Simulation summary

Crystal & Space group & Theory & Bandgap calculated with spin–orbit coupling (SOC) [eV] & Mass density [g/cm3] & Decomposition energy (negative if stable) [meV per atom] \\
\hline
triclinic Ga$_8$BeZn$_{12}$Cd$_3$Ag$_8$S$_{32}$ & P1, triclinic & r2SCANh & 2.77 & 4.45 & 13 \\